First-principles data

Calculations on TlHgRhI6 (thallium mercury rhodium iodide) (P312) with WC yield a conventional cell volume (9 atoms) of 340.2 Å³ and a volume per atom of 37.80 Å³. Calculations on Rb2CrCl2Br2 (I4/mmm) with r2SCAN yield a unit cell volume of 426.4 Å³ and a number of atoms in the cell of 14. With PET-OMAD-S (machine-learned potential), we obtain for In2Al4As3P3 (P3m1) a volume of the conventional unit cell of 279.1 Å³ and a number of atoms in the cell of 12. With SevenNet-l3i5 (machine-learned potential), we obtain for the Zn-Ni-Au-Ga compound Zn4NiAuGa2 (P4/mmm) a conventional cell volume of 122.9 Å³ and a number of atoms in the cell of 8. With PBEsol, we obtain for YInGa2O6 (yttrium indium gallium oxide) (R3) a unit cell volume (hexagonal axes) of 336.7 Å³ and a number of atoms in the cell of 30. Calculations on NbNi2Si2 (niobium nickel silicide) (I4/mmm) with OFR2 yield a unit cell volume (Z = 2) of 126.7 Å³. With PBEsol, we obtain for PbSi8C (R3m) a volume of the conventional unit cell (hexagonal axes, 30 atoms) of 584.4 Å³ and a volume per atom of 19.48 Å³. Calculations on AcOCl (P4/nmm) with r2SCAN yield a cell volume V of 129.4 Å³ and a number of atoms in the cell of 6.